With PBEsol, we obtain for Hg2SnTeSSe in P21, monoclinic (under 1 GPa) (remark: doubtful) a longest S bond length in the first coordination shell of 2.664 Å. With HSE06+D3, we obtain for SiSSe in P21/c, monoclinic (+1% uniaxial strain parallel to [001]) a longest S bond length in the first coordination shell of 2.133 Å and a mean transverse strain ε_trans of -0.238 %. With r2SCAN, we obtain for Sc2S2Te in Immm, orthorhombic (+1.5% isotropic strain within the (100) plane) a longest S bond length in the first coordination shell of 2.613 Å and an out-of-plane strain ε_⊥ for the (100) orientation of -0.792 %.